Calculated properties

stannite Cu2CdSnS4
functional: r²SCAN
remark: may be too low, without LO-TO splitting
highest phonon frequency ω_max: 356 cm^-1

ScTaSi2O8 in I-4m2
functional: r²SCAN
highest phonon frequency ω_max: 1129 cm^-1
frequency of the highest longitudinal optical (LO) mode at the Γ point: 1121 cm^-1
phonon band centre: 486 cm^-1
T_D derived from the average phonon frequency: 932 K
largest phonon DOS gap: 181 cm^-1
ZPVE: 90.4 meV atom⁻¹

K3Ta(O2)4 in I-42m
functional: r²SCAN
highest phonon frequency ω_max: 901 cm^-1
phonon band centre: 320 cm^-1
T_D derived from the average phonon frequency: 614 K
largest phonon DOS gap: 296 cm^-1
ZPVE: 59.5 meV atom⁻¹
specific heat capacity at constant volume c_V (T = 298 K): 0.557 kJ/(kg K)

Ba2PdCrO6 in P-3m1
functional: r²SCAN
remark: has imaginary modes; may be too low, without LO-TO splitting
highest phonon frequency ω_max: 661 cm^-1

NbO2F in Cc
functional: r²SCAN
highest phonon frequency ω_max: 1031 cm^-1
frequency of the highest longitudinal optical (LO) mode at the Γ point: 1031 cm^-1
phonon band centre: 341 cm^-1
T_D derived from the average phonon frequency: 655 K
largest phonon DOS gap: 148 cm^-1
ZPVE: 63.5 meV atom⁻¹

AgCoF3 in R-3c
functional: r2SCAN+U
highest phonon frequency ω_max: 502 cm^-1
phonon band centre: 211 cm^-1
T_D derived from the average phonon frequency: 405 K
largest phonon DOS gap: 0 cm^-1
ZPVE: 39.3 meV atom⁻¹
specific heat capacity at constant volume c_V (T = 298 K): 0.500 kJ/(kg K)

V3AsTe3 in P63/m
functional: r²SCAN
remark: may be too low, without LO-TO splitting
highest phonon frequency ω_max: 295 cm^-1

NiMnO2(OH) in Cmc21
functional: r2SCAN+U
highest phonon frequency ω_max: 3039 cm^-1
frequency of the highest longitudinal optical (LO) mode at the Γ point: 3039 cm^-1
phonon band centre: 590 cm^-1
T_D derived from the average phonon frequency: 1132 K
largest phonon DOS gap: 1715 cm^-1
ZPVE: 109.7 meV atom⁻¹

NbCl4 in C2/m
functional: r2SCAN+rVV10
highest phonon frequency ω_max: 444 cm^-1
frequency of the highest longitudinal optical (LO) mode at the Γ point: 444 cm^-1
phonon band centre: 199 cm^-1
T_D derived from the average phonon frequency: 381 K
largest phonon DOS gap: 30 cm^-1
ZPVE: 36.9 meV atom⁻¹

alpha-Cu2P2O7 in C2/c
functional: r²SCAN
highest phonon frequency ω_max: 1248 cm^-1
frequency of the highest longitudinal optical (LO) mode at the Γ point: 1248 cm^-1
phonon band centre: 484 cm^-1
T_D derived from the average phonon frequency: 929 K
largest phonon DOS gap: 193 cm^-1
ZPVE: 90.1 meV atom⁻¹

hexagonal Ni3N
functional: r²SCAN
highest phonon frequency ω_max: 623 cm^-1
phonon band centre: 283 cm^-1
T_D derived from the average phonon frequency: 543 K
largest phonon DOS gap: 196 cm^-1
ZPVE: 52.7 meV atom⁻¹
specific heat capacity at constant volume c_V (T = 298 K): 0.438 kJ/(kg K)

Nb9MoO25 in C2
functional: r2SCAN+U
remark: may be too low, without LO-TO splitting
highest phonon frequency ω_max: 961 cm^-1

CaMg3O4 in Pmmm
functional: r²SCAN
highest phonon frequency ω_max: 701 cm^-1
frequency of the highest longitudinal optical (LO) mode at the Γ point: 701 cm^-1
phonon band centre: 355 cm^-1
T_D derived from the average phonon frequency: 681 K
largest phonon DOS gap: 0 cm^-1
ZPVE: 66.0 meV atom⁻¹

Sr2Fe3O3S2 in Pbam
functional: r²SCAN
highest phonon frequency ω_max: 614 cm^-1
frequency of the highest longitudinal optical (LO) mode at the Γ point: 614 cm^-1
phonon band centre: 230 cm^-1
T_D derived from the average phonon frequency: 441 K
largest phonon DOS gap: 41 cm^-1
ZPVE: 42.7 meV atom⁻¹

Mn3AsO8 in P63mc
functional: r2SCAN+U
remark: has imaginary modes; may be too low, without LO-TO splitting
highest phonon frequency ω_max: 701 cm^-1

Sr3MgCoO6 in C2/c
functional: r2SCAN+U
highest phonon frequency ω_max: 622 cm^-1
frequency of the highest longitudinal optical (LO) mode at the Γ point: 622 cm^-1
phonon band centre: 316 cm^-1
T_D derived from the average phonon frequency: 606 K
largest phonon DOS gap: 16 cm^-1
ZPVE: 58.8 meV atom⁻¹